a learned potential, quasi-harmonic to first order, on a structure that the potential relaxed and DFT didn't run on Ni2Mn3O8 (space group C2/m) finished: mean linear thermal expansion at 300 K by a learned potential = 6.7 10⁻⁶/K, mean linear thermal expansion from 300 to 1000 K by a learned potential = 8.4 10⁻⁶/K, mean Grüneisen parameter at 300 K by a learned potential = 0.92, thermal pressure coefficient at 300 K by a learned potential = 2.76 MPa/K